First-principles data

formula, space group, functional, remark, result
Fm-3m NdS(100) on I-43d Th3P4(100), -, r²SCAN+rVV10, this method failed a lab check: work of separation, work of separation 1.30 J/m²
BiF4Na, "P4/mmm, no. 123", PBEsol, doubtful; without LO-TO splitting, highest zone-center phonon 370 cm-1